Calculated properties

Task: estimate the hybrid DFT (HSE06) result for Cs2LiCu3F12 [R-3m].
Answer: volume 14.7 Å³/atom

Task: estimate the DFT (r2SCAN) result for a (10-1) slab of monoclinic Ba2Cu2Cd2S5 [No. 12] (Cd-terminated, with S beneath).
Answer: filled surface states above valence top 0.16 eV and tensile surface stress averaged over directions 0.6 N/m

Task: estimate the r²SCAN+rVV10 result for a TiC (100) (Fm-3m)/Ca2Si (100) (Pnma) junction (remark: this method failed a lab check: work of separation).
Answer: work of separation 1.01 J/m²

Task: estimate the HSE06 with spin–orbit coupling result for holes in Sr4RhNbO8 [Cmmm].
Answer: Seebeck coefficient at 600 K (doping 1e+18 per cm³) 737 μV/K, Seebeck coefficient at 600 K (doping 1e+19 per cm³) 539 μV/K, Seebeck coefficient at 600 K (doping 1e+20 per cm³) 341 μV/K and Seebeck coefficient at 600 K (doping 1e+21 per cm³) 148 μV/K

Task: estimate the r²SCAN+U and HSE06 result for Mn3Cr2Si3O12 garnet.
Answer: electronic permittivity 3.64, ionic permittivity 9.03, refractive index 1.91, birefringence 0.000, reflectance below the gap 0.098 and electronic polarisability 22.8 Å³ per formula unit

Task: estimate the hybrid DFT (HSE06) result for L12 NiPt3 [No. 221] (remark: doubtful: the run may have ended in a false, metastable or unconverged electronic or spin state).
Answer: lowest optical phonon at the zone centre (negative if imaginary) 116.7 cm⁻¹

Q: What does DFT (r2SCAN) give for trigonal Mg2Hg2SSe3 [No. 156]?
A: The hole mass (harmonic mean over directions) is 0.219 m_e.

Q: What does r²SCAN+rVV10 give for a (010) slab of monoclinic C8H8CoN4O2S2 [No. 14] (H-terminated, with H and C beneath)?
A: The surface energy is 0.12 J/m2.